formula  symmetry  system  functional  remark  result
ScMgFe₄  #216  -  DFT (r2SCAN)  -  total magnetic moment per atom 1.49 Bohr magnetons per atom
GdCrSeO₆  #163  -  hybrid DFT (HSE06)  -  calculated electronic band gap 3.80 eV
LaAu₂ZnGa₂  #164  -  OFR2  -  cell volume per atom 19.5 Å³ per atom
RbK₂TbV₂O₈  #164  -  r2SCAN shifted to the HSE06 gap  4f levels left out  photon energy at which the direct absorption coefficient reaches 1 μm⁻¹ 5.10 eV; calculated absorption onset energy minus bandgap 0.12 eV; photon energy at which the direct absorption coefficient reaches 10 μm⁻¹ 5.39 eV; 589 nm absorption coefficient due to k-conserving transitions 0.00 per μm; photovoltaic efficiency limit of a 0.5 μm film from direct optical transitions 0.0 %
CaCu₄Sb₂  #166  -  DFT (r2SCAN)  -  unsigned quadrupole coupling constant (QCC) of Sb 23.9 MHz; highest Sb NQR frequency 7.16 MHz
FeCo7Ni2  P-1  -  DFT (r2SCAN)  -  avg. Bader vol. (Fe) 10.4 Å3; avg. Bader vol. (Co) 10.8 Å3; avg. Bader vol. (Ni) 11.0 Å3
Hf4PdHg  P4/mmm  -  SevenNet-l3i5 (machine-learned potential)  -  lowest optical phonon frequency at Γ (imaginary shown as negative) 48.02 1/cm
Ba₂Zn₃  #64  -  DFT (r2SCAN)  -  wavelength of the dip in R(λ) 520 nm; minimum reflectance of the dip 54 %
PbHgMn2Cl8  P2/m  -  r2SCAN+U+rVV10  -  abs(m_spin) on Mn (SOC) 4.50 μB
B19 TiAu martensite  -  -3% biaxial strain in (100), no Poisson relaxation  DFT (PBEsol)  -  lowest optical phonon frequency at Γ (imaginary shown as negative) 82.73 1/cm
CuAlGeS4  I-4  interstitial H, in the growth that favours it most  r2SCAN with HSE06 band edges  -  defect formation energy at the valence band maximum (q = +1) 0.10 eV; defect formation energy at the valence band maximum (q = 0) 2.20 eV; defect formation energy at the valence band maximum (q = -1) 3.93 eV
TaZn₂Ga₄  #139  -  DFT (r2SCAN)  -  density of electronic states at εF 0.34 per eV per atom
BaPdO₃  #186  -  DFT (r2SCAN)  -  conduction-band effective mass 2.00 m_e
NaPuSn₂Br₈  #2  -  r2SCAN+rVV10  -  cell volume per atom 33.7 Å³ per atom
La₃CrIn₃Ge₂  #189  -  DFT (r2SCAN)  -  plasma energy 2.04 eV; Fermi velocity vF (rms) 3.51 ×10⁵ m/s; electrical resistivity times electron MFP 44.0 ×10⁻¹⁶ Ω m²; ħω_p,min 1.77 eV; maximum plasma frequency 2.48 eV; product of bulk resistivity and mean free path (ρ0λ) along the optimal axis 30.0 ×10⁻¹⁶ Ω m²
Zr₂NiSi₃  #69  -  DFT (r2SCAN)  -  unscreened Drude plasma frequency ħω_p 2.40 eV; minimum unscreened plasma energy over polarizations 2.13 eV; position of the lowest plasmon resonance 18.49 eV; percentage of solar radiation absorbed by an opaque slab 46 %; light transmittance τv of a 10 nm layer 21 %; spectral width of the indefinite-permittivity range 0.00 eV
RbPbMnBr₅  #15  -  r2SCAN+U+rVV10  -  formation enthalpy -1.32 eV/atom
amorphous Si52B48 oxide  -  -  r2SCAN+rVV10  a learned potential made the glass  mass density (ρ) 2.037 g cm⁻³; Young's modulus E 37.415 GPa; ⟨CN_cation⟩ 3.509; average bond distance 1.517 Å; formation energy per atom -2.760 eV/atom
Hf2CuAuGa2  P3m1  -  DFT (r2SCAN)  -  shear elastic modulus 77.0 GPa; elastic modulus 196 GPa; Poisson ratio 0.27; calculated density 12.2 g cm⁻³; bulk modulus under hydrostatic loading 139 GPa; AU 0.22
Na₂GeBrCl₃  #38  -  PET-OMat-S (machine-learned potential)  -  formation enthalpy -1.48 eV/atom
NaPO3  P-1  Ca on Na's site, site 2i at 0.42 0.74 0.7  DD-RSH-CAM  -  transition level (+1/-1) above Ev 7.29 eV; transition level (+1/-1) below Ec 3.14 eV
MgHg₃SeTe₃  #160  in the unit cell of CdHg₃SeTe₃  B3PW91  -  calculated lowest direct band-gap energy E_dir 0.945 eV
Ti₂Pd₆Pt  #12  -  DFT (r2SCAN)  -  avg. Bader vol. (Ti) 9.5 Å3; avg. Bader vol. (Pd) 16.1 Å3; avg. Bader vol. (Pt) 18.5 Å3
C₃H₃BrN₂  #14  -  r2SCAN+rVV10  -  minimum hydrogen–nitrogen bond distance d_min 1.05 Å; minimum carbon–hydrogen bond distance d_min 1.08 Å; minimum carbon–nitrogen bond distance d_min 1.33 Å; minimum carbon–bromine bond distance d_min 1.88 Å
Pd3TeO6  Ia-3  -  DFT (r2SCAN)  -  incompressibility 166 GPa
Nd₂MoO₆  #142  -  DFT (r2SCAN)  4f levels left out  calculated electronic band gap 2.90 eV
zincospiroffite (Zn₂Te₃O₈)  -  aluminum-for-zinc substitution, defect formation energy minimized over growth conditions  r2SCAN with HSE06 band edges  further charges may be stable  defect formation energy at the valence band maximum (q = +1) -1.99 eV
YAlIrO₆  #163  -  DFT (r2SCAN)  -  per-atom electron population of the occupied Y(4d) states 1.0; DOS-weighted average of E − E_VBM over occupied Y 4d states -3.63 eV; per-atom electron population of the occupied Al(3p) states 0.6; DOS-weighted average of E − E_VBM over occupied Al 3p states -4.57 eV; per-atom electron population of the occupied Ir(5d) states 6.0; DOS-weighted average of E − E_VBM over occupied Ir 5d states -5.00 eV
Ni₆ZnB₃  #36  -  DFT (r2SCAN)  -  minimum nickel–boron bond distance d_min 1.94 Å; minimum zinc–boron bond distance d_min 2.24 Å
Ca₂Sc₂Si₂O  #139  calculated at 600 K  DFT (r2SCAN)  -  median group speed of heat-carrying modes in the direction of best heat conduction 3.3 km s⁻¹; median lifetime of the phonons responsible for heat conduction along the easiest heat-flow direction 4.2 ps
Ni₂PdSi₂  #12  -  DFT (r2SCAN)  -  mean net atomic charge of Ni from Bader analysis -0.30 e; mean net atomic charge of Pd from Bader analysis -0.39 e; mean net atomic charge of Si from Bader analysis 0.50 e
CsYMgI6  P312  -  r2SCAN+rVV10  -  formation enthalpy -1.50 eV/atom